{"formula": "K2Mg5Sn3", "sg": "I4/mmm", "xc": "r2SCAN", "shear modulus [GPa]": 11.4, "Young's modulus [GPa]": 29.7, "Poisson ratio": 0.30, "density [g/cm³]": 3.20, "hydrostatic bulk modulus [GPa]": 24.9, "universal anisotropy index": 2.0}
{"formula": "ZnNiP2O7", "sg": "P-1", "xc": "r2SCAN+U", "shear modulus [GPa]": 59.2, "Young's modulus [GPa]": 146, "Poisson ratio": 0.23, "density [g/cm³]": 4.24, "hydrostatic bulk modulus [GPa]": 78.9, "universal anisotropy index": 0.91}